First-principles data

According to r2SCAN with HSE06 band edges, the point defect Cl_O in smithsonite (ZnCO3) (R-3c, rhombohedral) (optimal growth conditions for forming the defect) has a formation energy with the Fermi level at midgap of 3.28 eV.
According to r2SCAN+rVV10 with HSE06 band edges, the point defect Sb_Mo in alpha-MoO3 (Pnma, orthorhombic) (assuming phase equilibrium with the bulk decomposition products) has a formation energy with the Fermi level at midgap of 2.39 eV.